At the PBEsol level, HgCd2Te3 (P3m1, #156) shows a unit cell volume (6 atoms) of 206.2 Å³.
According to r2SCAN, HfTi2O6 (Pbcn, #60) has a unit cell volume (36 atoms) of 377.3 Å³.
At the r2SCAN level, Li4CoTeO6 (C2, #5) shows a unit cell volume (24 atoms) of 221.5 Å³.
At the PET-OMat-S (machine-learned potential) level, CoNiIn6 (Pmn21, #31) shows a unit cell volume (16 atoms) of 343.0 Å³.